Q: What does r²SCAN+rVV10 give for MoHg2P2S2 [P3m1, trigonal]?
A: The density is 7.07 g/cm³, the energy above competing phases is 30 meV/atom and the cohesive energy is 3.36 eV/atom.

Task: estimate the DFT-r2SCAN result for LaPt3B [P4mm, tetragonal].
Answer: density 14.55 g/cm³, energy above competing phases -46 meV/atom, cohesive energy 6.41 eV/atom and states at Fermi level 0.11 per eV per atom

Task: estimate the r²SCAN+rVV10 result for half-Heusler ZrIrSb.
Answer: density 10.71 g/cm³, energy above competing phases -327 meV/atom and cohesive energy 6.55 eV/atom

Task: estimate the r²SCAN+rVV10 result for lead zinc tungstate [Cm, monoclinic].
Answer: density 9.33 g/cm³ and cohesive energy 5.16 eV/atom

Task: estimate the DFT-r2SCAN result for orthorhombic sodium azanide.
Answer: density 1.44 g/cm³, energy above competing phases -84 meV/atom and cohesive energy 3.05 eV/atom
In experiments on it, the density is 1.39 g/cm³ (298 K).

Q: What does r²SCAN+rVV10 give for RbHgBr3 [R-3c, rhombohedral]?
A: The density is 5.31 g/cm³, the energy above competing phases is 40 meV/atom and the cohesive energy is 2.32 eV/atom.

Q: What does r²SCAN+rVV10 give for Cs3Mo2I9 [R3m, rhombohedral]?
A: The density is 4.99 g/cm³ and the cohesive energy is 2.96 eV/atom.

Q: What does DFT-r2SCAN give for BaBeAsH [P4/nmm, tetragonal]?
A: The density is 4.77 g/cm³ and the cohesive energy is 3.49 eV/atom.

Q: What does r²SCAN+U give for Pb2NiPoO6 [C2/m, monoclinic]?
A: The density is 9.57 g/cm³ and the energy above competing phases is 122 meV/atom.

Q: What does DFT-PBEsol give for hcp lanthanum metal?
A: The density is 6.680 g/cm³, the mean distance to the nearest neighbour is 3.652 Å, the lattice constant a is 3.652 Å, the lattice constant c is 5.978 Å and the mean distance from the La site to its 12 nearest neighbours is 3.655 Å.
Measurements on La (hexagonal, P63/mmc) find a density of 6.15 g/cm³.

Q: What does r²SCAN+rVV10 give for YCo2Si2 [I4/mmm]?
A: The density is 6.09 g/cm³, the energy above competing phases is -95 meV/atom, the cohesive energy is 5.57 eV/atom and the states at Fermi level is 0.42 per eV per atom.

Task: estimate the r²SCAN+rVV10 result for CsAlTi2O6 [Immm].
Answer: density 4.19 g/cm³ and cohesive energy 6.33 eV/atom